GaInSrP₂ (space group P6₃mc, No. 186) / r²SCAN / unit cell volume (10 atoms) 243.8 Å³
Sc₂TeS (space group R3m, No. 160) / r²SCAN / unit cell volume (hexagonal axes) 253.4 Å³ / number of formula units Z 3
WCdRa₂O₆ (space group I4̄2m, No. 121) / r2SCANh / unit cell volume (Z = 2) 384.2 Å³
AuScO2 (space group R-3m) / r²SCAN / unit cell volume (hexagonal axes, Z = 3) 165.6 Å³ / volume per atom 13.80 Å³
Rb2UO4 (space group I4/mmm) / r2SCAN+U / unit cell volume (Z = 2) 265.4 Å³
BiRbO₂ (space group C2/c, No. 15) / HSE06 / unit cell volume 353.3 Å³ / number of atoms in the cell 16
CdPd₂Li (space group Fm3̄m, No. 225) / PET-MAD-S 1.6 (machine-learned potential) / unit cell volume 247.8 Å³ / number of atoms in the cell 16 / volume per atom 15.49 Å³
AlPrO₃ (space group Pm3̄m, No. 221) / r²SCAN / unit cell volume (Z = 1) 52.58 Å³ / volume per atom 10.52 Å³
SnSiP₂ (space group I4̄2d, No. 122) / r²SCAN / unit cell volume 346.8 Å³ / number of formula units Z 4
Ni₈Mo (space group I4/mmm, No. 139) / PET-OMat-S (machine-learned potential) / unit cell volume 201.6 Å³ / number of atoms in the cell 18
wurtzite ZnS / BLYP / unit cell volume 85.20 Å³ / number of formula units Z 2
Pu₃NaK₄O₁₂ (space group C2/m, No. 12) / r2SCAN+U / unit cell volume (40 atoms) 621.2 Å³